Q: What does DFT (r2SCAN) give for BaPdZrS3 (P21/m)?
A: The onset of interband transitions is 0.97 eV, the percentage of solar radiation absorbed by an opaque slab is 71 %, the VLT (10 nm film) is 52 %, the hyperbolic window width is 0.00 eV and the average interband contribution to Im(ε) in the 800–2500 nm range is 0.98.